First-principles data

HSE06 + SOC gives CaSnSeS (space group #25) an undoped a-axis Seebeck coefficient at 300 K of 30 μV K⁻¹, an undoped a-axis Seebeck coefficient at 600 K of -11 μV K⁻¹, an undoped a-axis Seebeck coefficient at 900 K of -36 μV K⁻¹, a Seebeck coefficient S_b of the undoped material at 300 K of 211 μV K⁻¹, a Seebeck coefficient S_b of the undoped material at 600 K of 202 μV K⁻¹ and a Seebeck coefficient S_b of the undoped material at 900 K of 194 μV K⁻¹.